Simulation summary

When AlSb (F-43m) is calculated with r2SCAN+rVV10, the unit-cell volume is 233.5 Å³ and the number of atoms in the cell is 8.

When Tl2SnTeO6 (P-31c) is calculated with r2SCAN+rVV10, the unit cell volume (20 atoms) is 344.2 Å³.

We ran r2SCAN on KAcSiO4 (Pnma) and found that its cell volume V (Z = 4) is 411.9 Å³ and its volume per atom is 14.71 Å³.

We ran PBE on PbSrTi2O6 (P4mm) and found that its unit cell volume (10 atoms) is 126.3 Å³.

When ZnCdAl2Cl8 (P1) is calculated with rVV10, the unit-cell volume is 313.4 Å³ and the number of atoms in the cell is 12.

We ran PBEsol on PbZrNSb (P3m1) and found that its volume of the unit cell (Z = 1) is 95.30 Å³ and its volume per atom is 23.83 Å³.

We ran r2SCAN on Sc3Pt2AuSiSb2 (Imm2) and found that its cell volume (18 atoms) is 374.6 Å³.

We ran LDA on HRhS2 (Pmn21) and found that its unit cell volume (Z = 2) is 119.4 Å³.

When Rb3K4AgBr8 (C2/m) is calculated with r2SCAN+rVV10, the unit cell volume (32 atoms) is 1127 Å³ and the volume per atom is 35.23 Å³.

When Y2Ni17 (R-3m) is calculated with r2SCAN, the unit cell volume (hexagonal axes, 57 atoms) is 698.8 Å³ and the volume per atom is 12.26 Å³.

We ran SevenNet-l3i5+D3(BJ) (machine-learned potential) on Mg2CdO3 (P21/m) and found that its unit cell volume is 128.1 Å³ and its number of atoms in the cell is 12.

When Zn4MnSe5 (R3m) is calculated with r2SCAN, the unit cell volume (hexagonal axes) is 695.1 Å³ and the number of atoms in the cell is 30.

When FeCoAs (P-62m) is calculated with PBE, the unit-cell volume (9 atoms) is 111.2 Å³.

When As (P-3m1) is calculated with rVV10, the unit cell volume (2 atoms) is 52.06 Å³ and the volume per atom is 26.03 Å³.

When CaAgAs (P-62m) is calculated with SevenNet-l3i5 (machine-learned potential), the unit-cell volume (9 atoms) is 197.4 Å³ and the volume per atom is 21.93 Å³.

We ran r2SCAN+rVV10 on NaAlSi5 (Cmc21) and found that its cell volume is 562.0 Å³ and its number of atoms in the cell is 28.

We ran r2SCAN on Pt2NiAg3 (C2/m) and found that its unit cell volume is 183.4 Å³ and its number of formula units Z is 2.

We ran r2SCAN on Li3Ce2US6 (C2/m) and found that its conventional cell volume (Z = 2) is 535.2 Å³ and its volume per atom is 22.30 Å³.

We ran LDA on Bi4Se3Te3 (C2/m) and found that its unit cell volume (20 atoms) is 614.5 Å³ and its volume per atom is 30.73 Å³.

When Al2Ag3In3 (P-6m2) is calculated with PBE, the conventional cell volume is 170.0 Å³, the number of formula units Z is 1 and the volume per atom is 21.25 Å³.

When BaSe2 (C2/c) is calculated with r2SCAN+D3(BJ), the cell volume V (Z = 4) is 396.1 Å³.

When Zr5TiNi6SiAs5 (P21/m) is calculated with r2SCAN, the unit cell volume is 539.3 Å³ and the number of formula units Z is 2.

We ran rev-vdW-DF2 on InB4P3Sb2 (Cm) and found that its conventional cell volume (20 atoms) is 336.9 Å³ and its volume per atom is 16.84 Å³.

When MnTaO3F (Cc) is calculated with r2SCAN+U, the conventional cell volume is 293.0 Å³ and the number of atoms in the cell is 24.